Compound; Symmetry; Case; Method; Result
Zr6CoCu; I4/mmm; -; DFT-r2SCAN; "nearest neighbours (Zr–Co) 2.81 Å; nearest neighbours (Zr–Cu) 2.81 Å; nearest neighbours (Zr–Zr) 3.17 Å"
Ge3Si2C; I-4m2; +1% biaxial strain in the (001) plane, other dimensions held; MVS; density of states within about 0.2 eV of the Fermi level 0.013 states/eV per atom
Ti3Pd2; P4/mmm; -; DFT-r2SCAN; bulk modulus 152 GPa
CaYNi4Sn2; P-6m2; -; DFT-r2SCAN; "shear modulus 39.1 GPa; Young's modulus 97.9 GPa; Poisson ratio 0.25; density 6.72 g/cm³; hydrostatic bulk modulus 53.3 GPa; universal anisotropy index 1.2"